First-principles data

* LaNiAsO [P4/nmm, tetragonal]: r²SCAN mean atoms-in-molecules (AIM) charge on La 2.00 e, mean atoms-in-molecules (AIM) charge on Ni 0.03 e, mean atoms-in-molecules (AIM) charge on As -0.67 e, mean atoms-in-molecules (AIM) charge on O -1.35 e
* NiPd2Te4 [C2/m]: r²SCAN bare Drude plasma energy 4.41 eV, lowest principal unscreened plasma frequency 3.89 eV, lowest plasmon energy 17.78 eV, negative of the ratio of the real to the imaginary part of the permittivity at 633 nm 0.78, solar absorptance at zero transmittance 29 %, visible light transmittance of a 10 nm film 29 %
* ZrCu4Al [P6/mmm, hexagonal]: r²SCAN Re(ε) at 633 nm -7.0, absorptive part ε_2 of the complex permittivity for 633 nm light 11
* Na3POS3 [Cmc21]: r²SCAN rms displacement of Na along the a axis at 298 K 0.173 Å, square root of the b-axis mean-square displacement of Na at 298 K 0.161 Å, rms displacement of Na along c at 298 K 0.159 Å, rms displacement of P along the a axis at 298 K 0.111 Å, square root of the b-axis mean-square displacement of P at 298 K 0.109 Å, rms displacement of P along c at 298 K 0.103 Å
* TiCuZn6 [P4/mmm, tetragonal]: r²SCAN width of the hyperbolic frequency range 0.00 eV, mean imaginary part of the interband dielectric function from 800 to 2500 nm 32
* tantalum dinitride [C2/m, monoclinic]: r²SCAN atomic volume 12.1 Å³ per atom
* MnTh2N4 [I4/mmm, tetragonal]: HSE06 calculated E_g^dir 0.79 eV, calculated SOC-corrected band gap 0.56 eV
* Rb2VCl6 [Immm, orthorhombic]: r2SCAN+U+rVV10 shifted to the HSE06 gap long-wavelength index of refraction 1.90, ε_∞ 3.60, n(589 nm) 2.00, optical anisotropy Δn in the long-wavelength limit 0.054, Δn at 589 nm 0.074, absorption threshold for vertical transitions at α = 1 μm⁻¹ 2.70 eV
* Zn4Mn5Te3O18 [C2/c]: r2SCAN+U per-atom electron population of the occupied Zn(3d) states 9.9, band center ε_3d − E_VBM of occupied Zn states -5.71 eV, per-atom electron population of the occupied Mn(3d) states 5.2, band center ε_3d − E_VBM of occupied Mn states -2.46 eV, per-atom electron population of the occupied Te(5s) states 0.7, band center ε_5s − E_VBM of occupied Te states -10.98 eV
* scandium carbodiimide [R-3c, rhombohedral], substitutional Mn on the Sc site: r2SCAN with HSE06 band edges E_ZPL (electron capture, initial charge 0) 2.59 eV, d_FC (electron capture, initial charge state 0) 0.95 eV, average vibrational quantum for electron capture by a centre of charge 0 81 meV, lower-bound Huang-Rhys factor for capture of an electron by the defect with charge 0 11.7, classical NMP barrier (e⁻ capture, initial charge state 0) 0.71 eV, luminescence peak if a centre of charge 0 captures an electron radiatively 1.64 eV
* IrZnIn [Pmmm]: r²SCAN ε_2^inter(3 eV) 4.8, ε_2^inter(5 eV) 10
* L10 VPt, under biaxial strain of +3% in the (100) plane: HSE06 (remark: without LO-TO splitting) highest-frequency Γ mode without LO–TO splitting 201 cm^-1
* EuLuAuTe3 [P21/m]: r2SCAN+rVV10 ΔE_f -1.31 eV per atom
* V2MnGa [Immm, orthorhombic]: r²SCAN atomic volume 13.8 Å³ per atom
* FeTa2S6 [C2/m, monoclinic]: r2SCAN+rVV10 mean atoms-in-molecules (AIM) charge on Fe 0.80 e, mean atoms-in-molecules (AIM) charge on Ta 2.06 e, mean atoms-in-molecules (AIM) charge on S -0.82 e
* Si2SnGe [C2/m, monoclinic]: MS1 (remark: doubtful: a label or description may not fit the structure that was computed) density of states within about 0.2 eV of the Fermi energy 0.461 states/eV per atom
* CdS0.364Se0.636 [P63mc], random alloy: r2SCAN+rVV10 atomic volume 27.1 Å³ per atom
* Mg2HgSe3 [Cc, monoclinic]: r2SCAN + SOC VB spin splitting 1 meV, k-linear spin-splitting coefficient of the valence band 0.08 eV Å, conduction-band spin splitting 0.00 meV
* TbRuGe [Pnma, orthorhombic]: r²SCAN (remark: metallic, and in good metals electrons carry most of the heat) B/G 2.55, longitudinal wave velocity 4.51 km s⁻¹, sound velocity v_T (shear mode) 2.29 km s⁻¹, average acoustic velocity 2.57 km s⁻¹, Debye temperature 288 K, minimum lattice thermal conductivity 0.72 W m⁻¹ K⁻¹
* Al4CO4 [I-4]: PBEsol lowest zone-center optical phonon frequency (negative if imaginary) 256.5 cm^-1, mean clamped-ion dielectric constant 3.622, n_∞ (orientational average) 1.903, birefringence Δn (n_e − n_o) 0.035 [expt.: Al4CO4 (orthorhombic): refractive index 1.985 (at 589 nm, least principal value)]
* La2Pd3CuSi4 [P-4m2, tetragonal]: r²SCAN avg. Bader vol. (La) 20.7 Å3, avg. Bader vol. (Pd) 20.3 Å3, avg. Bader vol. (Cu) 14.8 Å3, avg. Bader vol. (Si) 16.0 Å3
* MgPtAu2O4 [P2/m, monoclinic]: HSE06 + SOC 600 K thermoelectric power (TEP) without doping 166 uV/K, 900 K thermoelectric power (TEP) without doping 92 uV/K
* chalcopyrite-type zinc tin diphosphide: r2SCAN0 (remark: of the electrons alone, at long wavelengths) n 2.98, birefringence magnitude 0.0129
* Ti4NiBi2 [I4/mcm]: r²SCAN V_zz(Ti) 2.98 ×10²¹ V/m², electric field gradient asymmetry η at the titanium nucleus 0.39, absolute value of eQV_zz/h at the titanium nucleus 17.8 MHz, highest ν_NQR(Ti) 3.75 MHz, V_zz(Ni) 2.07 ×10²¹ V/m², electric field gradient asymmetry η at the nickel nucleus 0.00
* Ti2FeRhSb2 [R3m, rhombohedral]: r²SCAN elastic constant C11 202 GPa, elastic constant C12 85.9 GPa, elastic constant C13 82.2 GPa, elastic constant C33 213 GPa, elastic constant C44 64.1 GPa, elastic constant C14 -3.0 GPa
* MnRhZn6 [P-6m2, hexagonal]: r²SCAN atomic volume 13.7 Å³ per atom
* Na3ZrV2Se6 [C2/m, monoclinic]: r²SCAN mean atomic spin moment of vanadium including its induced spin density 2.5 μB
* TiV2Sb [Ama2, orthorhombic]: r²SCAN ω_p 2.13 eV, root-mean-square Fermi velocity 1.63 ×10⁵ m/s, ρ_0 × λ 19.0 ×10⁻¹⁶ Ω m², plasma frequency along the direction where it is lowest 2.02 eV, maximum Drude plasma frequency 2.22 eV, resistivity–mean free path product along the best axis 17.2 ×10⁻¹⁶ Ω m²
* YRhSi2 [Cmcm]: r²SCAN density 5.83 g/cm³, formation energy ΔE_cp relative to the most competing phases 30 meV per atom, crystal binding energy relative to isolated atoms 5.71 eV per atom, density of states at the Fermi level 0.42 per eV per atom
* C16H22Fe3N2O20P4 [P-1, triclinic]: r2SCAN+rVV10 minimum iron–oxygen bond distance d_min 1.94 Å
* GaHfSbO6 [P4_2nm, tetragonal]: r²SCAN per-atom electron population of the occupied Sb(5s) states 0.7, band center ε_5s − E_VBM of occupied Sb states -8.24 eV, per-atom electron population of the occupied Sb(5p) states 1.1, band center ε_5p − E_VBM of occupied Sb states -4.85 eV, per-atom electron population of the occupied O(2p) states 5.0, band center ε_2p − E_VBM of occupied O states -2.61 eV
* Ca2AuGa3 [Pmm2, orthorhombic]: r²SCAN first-neighbor distance r(Ga–Ga) 2.55 Å, minimum gold–gallium bond distance d_min 2.58 Å, minimum calcium–gold bond distance d_min 3.16 Å, minimum calcium–gallium bond distance d_min 3.16 Å